Simulation summary

When Mg2GeSiN4 [Pmn21] is calculated with DFT-r2SCAN, the energy of the nonpolar reference structure relative to the polar phase is 242 meV/atom. When Mo2WTe4Se2 [P3m1] is calculated with r2SCAN+rVV10, the energy of the nonpolar reference structure relative to the polar phase is 70.1 meV/atom. We ran DFT-r2SCAN on cobaltite (CoAsS) and found that its energy of the nonpolar reference structure relative to the polar phase is 437 meV/atom.